{"formula": "Zn₃Pd₂Ti₃", "sg": "Immm", "xc": "DFT-r2SCAN", "energy above the convex hull [meV per atom]": 46, "atomization energy per atom [eV per atom]": 3.75, "density of states at the Fermi energy [per eV per atom]": 0.43, "γ_bare [mJ/(mol K²)]": 8.16, "calculated density [g/cm³]": 7.66}
{"formula": "Y2Ga6Al", "sg": "P-3m1", "xc": "DFT-r2SCAN", "energy above the convex hull [meV per atom]": 12, "atomization energy per atom [eV per atom]": 3.72, "density of states at the Fermi energy [per eV per atom]": 0.29, "γ_bare [mJ/(mol K²)]": 6.03, "calculated density [g/cm³]": 6.11}
{"formula": "LaRh6GeSi3", "sg": "P-6m2", "xc": "DFT-r2SCAN", "energy above the convex hull [meV per atom]": 42, "atomization energy per atom [eV per atom]": 5.88, "density of states at the Fermi energy [per eV per atom]": 0.32, "γ_bare [mJ/(mol K²)]": 8.4, "calculated density [g/cm³]": 9.17}
{"formula": "RuMn₃Ti₄", "sg": "Pmmm", "case": "-0.8% biaxial strain in the (001) plane", "xc": "PBEsol+DMFT", "linear specific heat coefficient γ [mJ/(mol K²)]": 22.384}
{"formula": "GaZn₄Sr₂", "sg": "P2₁/m", "xc": "DFT-r2SCAN", "energy above the convex hull [meV per atom]": 48, "atomization energy per atom [eV per atom]": 2.04, "density of states at the Fermi energy [per eV per atom]": 0.43, "γ_bare [mJ/(mol K²)]": 7.14, "calculated density [g/cm³]": 5.37}
{"formula": "Sc₂CdS₄", "sg": "Fd3̄m", "xc": "DFT-r2SCAN", "S_vib(50 K) [J/(mol K)]": 18.2, "S_vib(100 K) [J/(mol K)]": 60.2, "S_vib(200 K) [J/(mol K)]": 141.4, "S_vib(298 K) [J/(mol K)]": 201.6, "S_vib(600 K) [J/(mol K)]": 317.1, "S_vib(1000 K) [J/(mol K)]": 405.3}
{"formula": "Cs₃AsO₄", "sg": "Pnma", "xc": "DFT-r2SCAN", "isochoric molar heat capacity at 50 K [J/(mol K)]": 82.4, "isochoric molar heat capacity at 100 K [J/(mol K)]": 117.6, "isochoric molar heat capacity at 200 K [J/(mol K)]": 149.6, "isochoric molar heat capacity at 298 K [J/(mol K)]": 167.2, "isochoric molar heat capacity at 600 K [J/(mol K)]": 188.8, "isochoric molar heat capacity at 1000 K [J/(mol K)]": 195.2}
{"formula": "pyrochlore Ca₂Sb₂O₇", "xc": "r2SCAN, harmonic, at constant volume", "harmonic heat capacity at 298 K by r2SCAN [J/(mol K)]": 207}